| Formula | Space group | System | Theory | Result |
|---|---|---|---|---|
| La₂Cu₃AgSn₄ | P4̄m2 | recoil-free γ-ray resonance absorption by tin-119 | r2SCAN | mean isomer shift against CaSnO3 or SnO2 1.85 mm/s |
| Ti3Cu2O | P4132 | - | PBEsol | energy of formation -1.02 eV/atom |